Simulation summary

With r²SCAN, we obtain for tetragonal La2MgIr3Ge4 (No. 115) an elastic shear modulus of 46.0 GPa, a Young's modulus of 124 GPa, a Poisson ratio (ν) of 0.34, a volumetric mass density of 9.98 g/cc, a bulk modulus −V(∂P/∂V) of 130 GPa and a universal anisotropy index (5G_V/GR + KV/KR − 6) of 0.40. With r²SCAN, we obtain for Mg2Rh3Al5 (C2/c) a CIELAB lightness of 78, a redness (a*) of 1, a CIELAB b* (+ yellow, − blue) of 5 and a chroma (C*ab) of 5. Calculations on tetragonal Mg5Co (No. 123) with MACE-MPA-0 (machine-learned potential) (remark: doubtful: it relaxed to a cell whose proportions differ from the given one's by over 8%) yield an average volume per atom of 19.8 Å3/atom. Calculations on SmCuIn (P-62m) with r²SCAN yield an electron–phonon mass-enhancement parameter λ of 0.32, a relative contribution of the three lowest phonon branches to λ of 30 %, a superconducting transition temperature neglecting 4f magnetic moments of 0.00 K, a Tc (anisotropic gap, no 4f moments) of 0.00 K, a renormalized Sommerfeld coefficient γ0(1 + λep) of 4.3 mJ/(K² mol of formula units) and a total density of states at EF (spin up + spin down) of 0.46 per eV per atom.